According to r²SCAN+rVV10, AlCrS3 (space group #36) has an in-plane hole effective mass m*_h,∥ of 3.5 m_e, a density of states effective mass of holes of 4.7 m_e, a hole effective density of states (Nv) at 300 K of 2.6e+20 cm⁻³, a spacing between the uppermost valence band and the next one of like spin of 0.00 eV and an absolute energy difference between the majority- and minority-spin VBMs of 0.09 eV. At the r²SCAN+rVV10 level, MgPu2Br6 (space group #12) shows an in-plane hole effective mass m*_h,∥ of 12 m_e, a density of states effective mass of holes of 15 m_e, a hole effective density of states (Nv) at 300 K of 1.4e+21 cm⁻³ and a spacing between the uppermost valence band and the next one of like spin of 0.00 eV. According to r²SCAN+U+rVV10, V3OF11 (space group #4) has an in-plane hole effective mass m*_h,∥ of 7.8 m_e, a density of states effective mass of holes of 19 m_e, a hole effective density of states (Nv) at 300 K of 2.2e+21 cm⁻³, a spacing between the uppermost valence band and the next one of like spin of 0.00 eV and an absolute energy difference between the majority- and minority-spin VBMs of 0.00 eV. At the r²SCAN+U+rVV10 level, CrBr2Cl (space group C2/m) shows an in-plane hole effective mass m*_h,∥ of 2.3 m_e, a density of states effective mass of holes of 2.1 m_e, a hole effective density of states (Nv) at 300 K of 7.7e+19 cm⁻³, a spacing between the uppermost valence band and the next one of like spin of 0.25 eV and an absolute energy difference between the majority- and minority-spin VBMs of 0.17 eV. At the r²SCAN+U+rVV10 level, CaMn5Br12 (space group #12) shows an in-plane hole effective mass m*_h,∥ of 1.8 m_e, a density of states effective mass of holes of 3.8 m_e, a hole effective density of states (Nv) at 300 K of 1.8e+20 cm⁻³, a spacing between the uppermost valence band and the next one of like spin of 0.00 eV and an absolute energy difference between the majority- and minority-spin VBMs of 0.07 eV.